Calculated properties

According to DFT (r2SCAN), CrNi15Zn4 (P4/mmm) has a ħω_p of 3.51 eV, a root mean square (RMS) electron velocity on the Fermi surface of 2.81 ×10⁵ m/s, a ρλ of 14.3 ×10⁻¹⁶ Ω m², a lowest plasma frequency ω_p of 2.43 eV, a max. plasma freq. of 3.94 eV and a best-axis ρλ of 11.3 ×10⁻¹⁶ Ω m².
According to r2SCAN+U+rVV10 shifted to the HSE06 gap, dirubidium chromium tetrachloride (Cmce) has a direct absorption edge (α = 1 μm⁻¹) of 2.96 eV, a theoretical absorption onset relative to the band gap of 0.08 eV, a direct absorption edge (α = 10 μm⁻¹) of 2.96 eV, a direct absorption coefficient at 589 nm of 0.00 per μm and a photovoltaic efficiency limit of a 0.5 μm film from direct optical transitions of 4.9 %.
According to hybrid DFT (HSE06), a substitutional B dopant next to a substitutional P dopant in carbon (Fd-3m) (remark: shallow levels aren't counted) has an only stable defect charge of 0 e.
According to DFT (r2SCAN), Y4ScAl2 (R-3m) has a CIE L* of 74, a colour parameter a* of 4, a colour coordinate b* of 3 and a C* of 5.
At the DFT (r2SCAN) level, Ti3VC2Si2 (P3m1) (on the lattice of Ti3VC2Ge2) shows a mean density of states in a window of roughly ±0.2 eV centred on E_F of 0.562 states/eV per atom.
At the G0W0+BSE level, 1T-HfS2 (P-3m1) (+1.5% biaxial strain in the (0001) plane, other dimensions held) shows a binding energy of the first direct exciton of 0.283 eV, a spectral position of the lowest-energy bright exciton of 2.781 eV and a refractive index n at 589 nm with electron-hole interaction of 3.107. Experimentally, unstrained HfS2 (P-3m1) has a refractive index of 2.49.
According to DFT (r2SCAN), silicon(IV) oxide (C222) has a B_0 of 21 GPa. Measurements on SiO2 (phase not stated) find a bulk modulus of 38 GPa (silica).
According to DFT (r2SCAN), the (11-20) facet of octalithium silicate (P63cm) (O termination above 3 Li (out of Li3O) and Li2O2, from the bulk band edges) has a surface electron affinity (EA) of -0.08 eV.
At the PBEsol+DMFT at 600 K with U = 6.5 eV and a fixed double counting level, La3Co4Ni11 (Cmmm) (u: 6.5, double counting: fixed, bands: pbesol, kelvin: 600) shows a magnetic-ion character at the poorer band edge in DMFT, set to 0 if gapless or if a wide band determines the gap of 0.00 %.
According to hybrid DFT (HSE06), (Cl3)(AsF6) (P21/c) has a theoretical band gap E_g of 3.91 eV.
According to HSE03, Nb3Ru6Ti2Al (Immm) has a theoretical band gap E_g of 0.00 eV.
According to r2SCAN+rVV10, ScSeCl (P42/mmc) has a ΔE_f of -2.19 eV atom⁻¹.